DFT results

[r2SCAN+rVV10] amorphous Al56Hf44 oxynitride with 50% N (remark: a learned potential made the glass): specific heat capacity in the harmonic approximation at 500 K = 0.445 J g⁻¹ K⁻¹, specific heat capacity in the harmonic approximation at 600 K = 0.465 J g⁻¹ K⁻¹
[r2SCAN+rVV10] Hf33.8Lu3.6Sr2.4O30.1N30.1 glass (remark: a learned potential made the glass): specific heat capacity in the harmonic approximation at 100 K = 0.112 J g⁻¹ K⁻¹, specific heat capacity in the harmonic approximation at 150 K = 0.159 J g⁻¹ K⁻¹, specific heat capacity in the harmonic approximation at 200 K = 0.197 J g⁻¹ K⁻¹, specific heat capacity in the harmonic approximation at 250 K = 0.225 J g⁻¹ K⁻¹, specific heat capacity in the harmonic approximation at 300 K = 0.246 J g⁻¹ K⁻¹, specific heat capacity in the harmonic approximation at 400 K = 0.272 J g⁻¹ K⁻¹
[r2SCAN+rVV10] amorphous Si40Ge28W24Ti8 oxide (remark: a learned potential made the glass): specific heat capacity in the harmonic approximation at 100 K = 0.195 J g⁻¹ K⁻¹, specific heat capacity in the harmonic approximation at 150 K = 0.286 J g⁻¹ K⁻¹, specific heat capacity in the harmonic approximation at 200 K = 0.359 J g⁻¹ K⁻¹, specific heat capacity in the harmonic approximation at 250 K = 0.417 J g⁻¹ K⁻¹, specific heat capacity in the harmonic approximation at 300 K = 0.465 J g⁻¹ K⁻¹, specific heat capacity in the harmonic approximation at 400 K = 0.535 J g⁻¹ K⁻¹
[r2SCAN+rVV10] amorphous Hf59Al29Zr12 oxide (remark: a learned potential made the glass): specific heat capacity in the harmonic approximation at 500 K = 0.406 J g⁻¹ K⁻¹, specific heat capacity in the harmonic approximation at 600 K = 0.422 J g⁻¹ K⁻¹
[r²SCAN] nickel-phosphorus glass (76 at.% Ni and 24 at.% P) (remark: a learned potential made the glass): specific heat capacity in the harmonic approximation at 500 K = 0.460 J g⁻¹ K⁻¹, specific heat capacity in the harmonic approximation at 600 K = 0.466 J g⁻¹ K⁻¹
[r2SCAN+rVV10] Si31.7Sr2.4O65.9 glass (remark: a learned potential made the glass; the cells have voids): specific heat capacity in the harmonic approximation at 500 K = 0.911 J g⁻¹ K⁻¹, specific heat capacity in the harmonic approximation at 600 K = 0.971 J g⁻¹ K⁻¹
[r2SCAN+rVV10] Hf19.8Y13Al3.2O64 glass (remark: a learned potential made the glass): specific heat capacity in the harmonic approximation at 500 K = 0.385 J g⁻¹ K⁻¹, specific heat capacity in the harmonic approximation at 600 K = 0.398 J g⁻¹ K⁻¹
[r2SCAN+rVV10] amorphous Al61Si21La18 oxynitride with 40% N (remark: a learned potential made the glass): specific heat capacity in the harmonic approximation at 100 K = 0.187 J g⁻¹ K⁻¹, specific heat capacity in the harmonic approximation at 150 K = 0.306 J g⁻¹ K⁻¹, specific heat capacity in the harmonic approximation at 200 K = 0.410 J g⁻¹ K⁻¹, specific heat capacity in the harmonic approximation at 250 K = 0.495 J g⁻¹ K⁻¹, specific heat capacity in the harmonic approximation at 300 K = 0.564 J g⁻¹ K⁻¹, specific heat capacity in the harmonic approximation at 400 K = 0.660 J g⁻¹ K⁻¹
[r2SCAN+rVV10] germanium-tellurium glass (38 at.% Ge and 62 at.% Te) (remark: a learned potential made the glass): specific heat capacity in the harmonic approximation at 500 K = 0.231 J g⁻¹ K⁻¹, specific heat capacity in the harmonic approximation at 600 K = 0.232 J g⁻¹ K⁻¹
[r2SCAN+rVV10] germanium-antimony-tellurium-selenium glass (23 at.% Ge, 18 at.% Sb, 48 at.% Te and 11 at.% Se) (remark: a learned potential made the glass): specific heat capacity in the harmonic approximation at 100 K = 0.184 J g⁻¹ K⁻¹, specific heat capacity in the harmonic approximation at 150 K = 0.206 J g⁻¹ K⁻¹, specific heat capacity in the harmonic approximation at 200 K = 0.216 J g⁻¹ K⁻¹, specific heat capacity in the harmonic approximation at 250 K = 0.220 J g⁻¹ K⁻¹, specific heat capacity in the harmonic approximation at 300 K = 0.223 J g⁻¹ K⁻¹, specific heat capacity in the harmonic approximation at 400 K = 0.226 J g⁻¹ K⁻¹
[r2SCAN+rVV10] amorphous Si56Al30B14 oxide (remark: a learned potential made the glass): specific heat capacity in the harmonic approximation at 100 K = 0.273 J g⁻¹ K⁻¹, specific heat capacity in the harmonic approximation at 150 K = 0.429 J g⁻¹ K⁻¹, specific heat capacity in the harmonic approximation at 200 K = 0.562 J g⁻¹ K⁻¹, specific heat capacity in the harmonic approximation at 250 K = 0.674 J g⁻¹ K⁻¹, specific heat capacity in the harmonic approximation at 300 K = 0.768 J g⁻¹ K⁻¹, specific heat capacity in the harmonic approximation at 400 K = 0.910 J g⁻¹ K⁻¹
[r2SCAN+rVV10] Bi27.2Pb16O56.8 glass (remark: a learned potential made the glass): specific heat capacity in the harmonic approximation at 100 K = 0.129 J g⁻¹ K⁻¹, specific heat capacity in the harmonic approximation at 150 K = 0.165 J g⁻¹ K⁻¹, specific heat capacity in the harmonic approximation at 200 K = 0.189 J g⁻¹ K⁻¹, specific heat capacity in the harmonic approximation at 250 K = 0.206 J g⁻¹ K⁻¹, specific heat capacity in the harmonic approximation at 300 K = 0.217 J g⁻¹ K⁻¹, specific heat capacity in the harmonic approximation at 400 K = 0.230 J g⁻¹ K⁻¹